Computed values

r2SCAN gives orthorhombic Zn2Au5Rb2Cs (#38) a total spin moment per formula unit of 0.00 μB.